- Hg0.629Zn0.371Te in F-43m, #216, configurationally random alloy: r²SCAN+rVV10 mean Hg–Te NN distance 2.82 Å, mean Zn–Te NN distance 2.65 Å
- InGaP2(001) contacted by Nb5Si3: r²SCAN with HSE06 band edges (remark: this method failed its lab check) electron Schottky barrier 0.60 eV, hole Schottky barrier 1.14 eV
- YSc3P4 in Pm-3m, #221: PET-OMAD-S (machine-learned potential) mean atomic volume 19.2 Å^3/atom
- PtAuGa in Imm2, #44: r²SCAN interband ε2 at 3 eV 11, interband ε2 at 5 eV 6.6